* amorphous Hf55La37Si8 oxide: DFT-r2SCAN (remark: a learned potential made the glass) static relative permittivity ε_r 19.844
* ordered Cd0.75Zn0.25Te in P-43m, No. 215, diffusion of interstitial tellurium, path: the easiest: HSE06 on a learned potential's paths diffusion barrier 0.30 eV
* Sc7SiS5 in Cmcm, No. 63: DFT-r2SCAN real dielectric function ε_1(633 nm) -4.6, imaginary part of the dielectric function at 633 nm 7.5
* C6Al2Cl10N2S4 in P-1, No. 2, uniaxial strain ε = +1% along [001]: r²SCAN+D3(BJ) ΔE vs. the undeformed cell 0.079 meV/atom, uniaxial stress σ (positive in tension) 0.079 GPa
* silver manganese bromide AgMnBr6 in C2/m, No. 12: r²SCAN+U+rVV10 net spin moment 0.49 μ_B/atom
* SrTa2Si2C in P4/mmm, on the lattice of SrMo2Si2C: DFT-PBEsol ρ_0 × λ (∥ c) 38.48 10⁻¹⁶ Ω m²
* In3AsS3 in Cm, No. 8, electron transport: r²SCAN with spin–orbit coupling (remark: The undoped crystal's own electrons and holes change the coefficient by 10 μV/K or more up to 10¹⁸ per cm³ at 900 K, and the second set's often at heavier doping and lower temperature too. Those values hang on the gap, and on giving electrons and holes the same relaxation time. r2SCAN usually makes a gap too narrow. HSE06 gives these bands a gap of 1.25 eV) absolute Seebeck coefficient S(T = 900 K) at doping level N = 1e+18 cm⁻³ -364 uV/K, absolute Seebeck coefficient S(T = 900 K) at doping level N = 1e+19 cm⁻³ -215 uV/K, absolute Seebeck coefficient S(T = 900 K) at doping level N = 1e+20 cm⁻³ -81 uV/K
* cesium lead fluoride Cs2PbF6 in P-3m1, No. 164: DFT-r2SCAN lattice parameter a 6.429 Å, unit cell dimension c 5.001 Å, mass per unit volume 5.446 g/cc, ⟨d_NN⟩ 2.306 Å, distance from fluorine to the closest atom in its first coordination shell 2.080 Å, first-shell F bond distance (max.) 2.080 Å
* inverse spinel nickel gallate in Imma, No. 74: r²SCAN+U and HSE06 highest infrared-active longitudinal optical mode frequency 728 1/cm
* Ta3Nb3GaPt intermetallic in R-3, No. 148, SL with (m, n) = (2, 2): vdW-DF-cx (remark: doubtful: it includes the strain energy of another functional's geometry) formation energy from the elements -0.28 eV/atom
* cesium yttrium neptunium sulfide Cs3Y2NpS6 in C2/m, No. 12: r²SCAN+rVV10 average net Bader charge per Cs atom 0.78 e, average net Bader charge per Y atom 2.03 e, average net Bader charge per Np atom 1.90 e, average net Bader charge per S atom -1.39 e
* Mo3Ni2Pt4 intermetallic in C2/m, No. 12: DFT-r2SCAN average net Bader charge per Mo atom 0.93 e, average net Bader charge per Ni atom 0.03 e, average net Bader charge per Pt atom -0.72 e
* cesium potassium vanadium iodide Cs2KVI6 in C2/m, No. 12: r²SCAN+U+rVV10 calculated minimum direct band gap 1.05 eV, calculated E_gap with SO coupling 0.93 eV
* Ca2GaGeN in P21/m, No. 11: r²SCAN with spin–orbit coupling (remark: The undoped crystal's own electrons and holes change the coefficient by 10 μV/K or more up to 10¹⁹ per cm³ at 300 K, up to 10¹⁹ at 600 K and up to 10²⁰ at 900 K, and the second set's often at heavier doping and lower temperature too. Those values hang on the gap, and on giving electrons and holes the same relaxation time. r2SCAN usually makes a gap too narrow. HSE06 gives these bands a gap of 0.42 eV) 300 K undoped thermopower along the axis of third-highest σ 26 uV/K, 600 K undoped thermopower along the axis of third-highest σ -21 uV/K, 900 K undoped thermopower along the axis of third-highest σ -51 uV/K
* ordered Sn0.5Ge0.5O2 in Cmmm, No. 65, +3% biaxial (001) strain at constant perpendicular cell length: DFT-r2SCAN ⟨d_NN⟩ 1.966 Å, distance from germanium to the closest atom in its first coordination shell 1.946 Å, first-shell Ge bond distance (max.) 1.955 Å
* Zr2IrZn in Fm-3m: DFT-r2SCAN rigidity modulus 20 GPa, Young's modulus of elasticity 58 GPa